Computed values

[r²SCAN] AuPtRhSc [No. 47]: Bader volume averaged over Sc sites = 9.5 Å3, Bader volume averaged over Rh sites = 16.8 Å3, Bader volume averaged over Pt sites = 19.2 Å3, Bader volume averaged over Au sites = 18.5 Å3
[r²SCAN] Ga3CuSr [No. 107]: Bader volume averaged over Sr sites = 18.5 Å3, Bader volume averaged over Cu sites = 18.1 Å3, Bader volume averaged over Ga sites = 20.4 Å3
[r²SCAN] AgCoRb2H6 [No. 164]: Bader volume averaged over Rb sites = 29.3 Å3, Bader volume averaged over Co sites = 10.8 Å3, Bader volume averaged over Ag sites = 23.6 Å3, Bader volume averaged over H sites = 9.7 Å3
[r²SCAN] Ga5ZnMg4 [No. 123]: Bader volume averaged over Mg sites = 6.6 Å3, Bader volume averaged over Zn sites = 16.8 Å3, Bader volume averaged over Ga sites = 27.9 Å3
[r²SCAN] HfOsSi [P-62m]: Bader volume averaged over Hf sites = 12.5 Å3, Bader volume averaged over Os sites = 20.1 Å3, Bader volume averaged over Si sites = 14.1 Å3
[r²SCAN] La2MnZn3Ge4 [P-4m2]: Bader volume averaged over La sites = 22.9 Å3, Bader volume averaged over Mn sites = 15.2 Å3, Bader volume averaged over Zn sites = 15.5 Å3, Bader volume averaged over Ge sites = 22.8 Å3
[r²SCAN] Ca2Cu5Al12 [R-3m]: Bader volume averaged over Ca sites = 13.9 Å3, Bader volume averaged over Cu sites = 18.1 Å3, Bader volume averaged over Al sites = 15.8 Å3
[r²SCAN] Al2Ba3Ge4 [No. 12]: Bader volume averaged over Ba sites = 28.0 Å3, Bader volume averaged over Al sites = 11.7 Å3, Bader volume averaged over Ge sites = 34.2 Å3
[r²SCAN] InRu5Y6 [No. 65]: Bader volume averaged over Y sites = 14.8 Å3, Bader volume averaged over Ru sites = 26.2 Å3, Bader volume averaged over In sites = 26.3 Å3
[r²SCAN] ZrScY2 [No. 99]: Bader volume averaged over Y sites = 28.3 Å3, Bader volume averaged over Sc sites = 20.0 Å3, Bader volume averaged over Zr sites = 36.7 Å3
[r²SCAN] NbCa7Si2N9 [No. 11]: Bader volume averaged over Ca sites = 12.5 Å3, Bader volume averaged over Nb sites = 11.8 Å3, Bader volume averaged over Si sites = 3.4 Å3, Bader volume averaged over N sites = 17.9 Å3
[r²SCAN] YNi4ZnSn2 [R-3m]: Bader volume averaged over Y sites = 15.8 Å3, Bader volume averaged over Ni sites = 15.1 Å3, Bader volume averaged over Zn sites = 11.5 Å3, Bader volume averaged over Sn sites = 19.6 Å3
[r²SCAN+U] Mg2NiSe2O6Cl2 [No. 12]: Bader volume averaged over Mg sites = 5.2 Å3, Bader volume averaged over Ni sites = 10.6 Å3, Bader volume averaged over Se sites = 14.3 Å3, Bader volume averaged over Cl sites = 29.5 Å3, Bader volume averaged over O sites = 14.0 Å3
[r²SCAN] N3H12Al2P3O12 [No. 15]: Bader volume averaged over N sites = 15.5 Å3, Bader volume averaged over H sites = 2.6 Å3, Bader volume averaged over Al sites = 3.4 Å3, Bader volume averaged over P sites = 2.7 Å3, Bader volume averaged over O sites = 15.7 Å3
[r²SCAN] Co2Zn3Ga7 [C2/c]: Bader volume averaged over Co sites = 12.9 Å3, Bader volume averaged over Zn sites = 15.4 Å3, Bader volume averaged over Ga sites = 16.9 Å3
[r²SCAN+U] WCrInO6 [No. 163]: Bader volume averaged over In sites = 11.7 Å3, Bader volume averaged over Cr sites = 7.6 Å3, Bader volume averaged over W sites = 8.4 Å3, Bader volume averaged over O sites = 12.4 Å3
[r²SCAN+U+rVV10] Fe2CaI8 [No. 12]: Bader volume averaged over Ca sites = 14.5 Å3, Bader volume averaged over Fe sites = 14.1 Å3, Bader volume averaged over I sites = 50.3 Å3
[r²SCAN] PtRu [No. 129]: Bader volume averaged over Ru sites = 13.1 Å3, Bader volume averaged over Pt sites = 15.7 Å3
[r²SCAN] V2Mn2Ga [I4mm]: Bader volume averaged over V sites = 12.2 Å3, Bader volume averaged over Mn sites = 14.7 Å3, Bader volume averaged over Ga sites = 16.5 Å3
[r²SCAN] ZrMg2Sc4 [No. 65]: Bader volume averaged over Sc sites = 20.4 Å3, Bader volume averaged over Mg sites = 27.9 Å3, Bader volume averaged over Zr sites = 34.3 Å3
[r²SCAN] Al2GaV [No. 139]: Bader volume averaged over V sites = 13.4 Å3, Bader volume averaged over Ga sites = 17.6 Å3, Bader volume averaged over Al sites = 13.3 Å3
[r²SCAN] ZnTi2N [No. 166]: Bader volume averaged over Ti sites = 10.0 Å3, Bader volume averaged over Zn sites = 20.4 Å3, Bader volume averaged over N sites = 11.2 Å3
[r²SCAN+rVV10] TaCl5 [C2/m]: Bader volume averaged over Ta sites = 11.0 Å3, Bader volume averaged over Cl sites = 29.1 Å3
[r²SCAN] AlAuNb2 [No. 139]: Bader volume averaged over Nb sites = 15.7 Å3, Bader volume averaged over Au sites = 24.8 Å3, Bader volume averaged over Al sites = 11.1 Å3
[r²SCAN] LaPb2SbO6 [No. 148]: Bader volume averaged over Pb sites = 22.3 Å3, Bader volume averaged over La sites = 18.4 Å3, Bader volume averaged over Sb sites = 9.0 Å3, Bader volume averaged over O sites = 14.1 Å3
[r²SCAN+rVV10] Ga2HgPo4 [No. 82]: Bader volume averaged over Hg sites = 31.1 Å3, Bader volume averaged over Ga sites = 21.0 Å3, Bader volume averaged over Po sites = 42.2 Å3
[r²SCAN+U] NpSc2FeO8 [No. 65]: Bader volume averaged over Fe sites = 8.1 Å3, Bader volume averaged over Sc sites = 8.5 Å3, Bader volume averaged over Np sites = 13.1 Å3, Bader volume averaged over O sites = 13.5 Å3
[r²SCAN] Zn6Y2Ge3 [No. 189]: Bader volume averaged over Y sites = 16.4 Å3, Bader volume averaged over Zn sites = 15.6 Å3, Bader volume averaged over Ge sites = 23.1 Å3
[r²SCAN+rVV10] SrSb2F12 [C2]: Bader volume averaged over Sr sites = 17.5 Å3, Bader volume averaged over Sb sites = 8.3 Å3, Bader volume averaged over F sites = 15.7 Å3
[r²SCAN] Sc4N2S3 [No. 12]: Bader volume averaged over Sc sites = 9.9 Å3, Bader volume averaged over N sites = 17.0 Å3, Bader volume averaged over S sites = 27.7 Å3
[r²SCAN+U] cobalt dioxide [No. 62]: Bader volume averaged over Co sites = 6.7 Å3, Bader volume averaged over O sites = 11.0 Å3
[r²SCAN] RbBeF3 [P212121]: Bader volume averaged over Rb sites = 26.6 Å3, Bader volume averaged over Be sites = 1.3 Å3, Bader volume averaged over F sites = 16.7 Å3